Simulation summary

Q: What does TASK give for monoclinic SbAlPAs (Cc, #9) (using the TlAlPAs cell parameters)?
A: The calculated bandgap energy is 0.0 eV.

Q: What does r2SCAN+rVV10 give for monoclinic BaSrSn4As4 (P2/m, #10)?
A: The formation energy is -0.7 eV atom⁻¹.

Task: estimate the r2SCAN+rVV10 shifted to the HSE06 gap result for monoclinic CuAuF5 (C2/c, #15).
Answer: photon energy at which the direct absorption coefficient reaches 1 μm⁻¹ 3.98 eV, calculated absorption threshold measured from the band-gap energy 0.06 eV, photon energy at which the direct absorption coefficient reaches 10 μm⁻¹ 4.06 eV, direct absorption coefficient at 589 nm 0.00 per μm and ideal PCE at 0.5 μm absorber thickness (direct transitions only) 0.0 %

Task: estimate the DFT-r2SCAN result for glaserite-type K3TmV2O8.
Answer: B/G ratio 1.79, compressional wave velocity 4.85 km/s, shear sound velocity 2.75 km/s, Debye-averaged speed of sound 3.06 km/s, Debye temperature 361 K and minimum phonon thermal conductivity 0.91 W/m-K